{"compound": "orthorhombic BaClSe", "space_group": "Immm, orthorhombic", "method": "HSE", "volumetric mass density [g/cm^3]": 4.075, "average distance from each atom to its closest neighbor [Å]": 2.882, "lattice parameter a [Å]": 4.616, "lattice parameter b [Å]": 5.842, "cell parameter along the c axis [Å]": 15.22, "average distance from the Cl site to its 4 nearest neighbors [Å]": 3.153}
{"compound": "MgCd4S5", "space_group": "R3m", "system": "at 300 K", "method": "r2SCAN+rVV10", "lattice thermal conductivity κL of an individual 100 nm crystallite along the a axis [W/m-K]": 5.3, "b-axis κph within one 100 nm crystallite [W/m-K]": 5.3, "κL ∥ c (within one 100 nm grain) [W/m-K]": 2.4}
{"compound": "tetragonal GeSe3Y4", "space_group": "I4/mmm, tetragonal", "method": "r²SCAN", "enthalpy of formation [eV per atom]": -1.88}
{"compound": "monoclinic Br6RbTiV", "space_group": "C2/c, monoclinic", "method": "r2SCAN+U+rVV10", "⟨V_Bader⟩(Rb) [Å3]": 29.2, "⟨V_Bader⟩(Ti) [Å3]": 10.4, "⟨V_Bader⟩(V) [Å3]": 12.2, "⟨V_Bader⟩(Br) [Å3]": 37.7}
{"compound": "cubic BrMoS", "space_group": "F-43m, cubic", "system": "point defect Va_Mo⁰", "method": "r²SCAN", "total magnetic moment difference (cell with one vacancy minus perfect cell) [μ_B]": 0.00}
{"compound": "tetragonal AgCa2NNi", "space_group": "P4/mmm, tetragonal", "method": "r²SCAN", "ρλ figure of merit along the worst transport axis [×10⁻¹⁶ Ω m²]": 31.9}
{"compound": "beryllium oxide (10-10) (P63mc) on top of magnesium fluoride (110) (P42/mnm), lattice match 2", "method": "r2SCAN+rVV10", "ideal work of separation [J m-2]": 0.621, "d_min (film–substrate) [Å]": 1.62, "interface dipole potential step ΔV [eV]": -0.567}
{"compound": "BaSrIn2", "space_group": "Pmm2", "method": "r²SCAN", "reflection dip wavelength λ_dip [nm]": 690, "dip reflectance [%]": 51}